r2SCAN+rVV10 gives tetragonal Al4CdSb4S (space group I-4, tetragonal) a B0 of 56 GPa.